Os2LaB2 (Fddd, orthorhombic)
functional: r²SCAN+rVV10
volume of the conventional unit cell (40 atoms): 610.8 Å³

MoRh (P-6m2)
functional: PET-OMat-S (machine-learned potential)
volume of the conventional unit cell: 29.59 Å³
number of atoms in the cell: 2

AuLa2Ba (P4mm, tetragonal)
functional: hybrid DFT (HSE06)
volume of the conventional unit cell (4 atoms): 148.4 Å³

C7H8ClNO2 (P21/c)
functional: r²SCAN+rVV10
volume of the conventional unit cell (76 atoms): 737.2 Å³
volume per atom: 9.700 Å³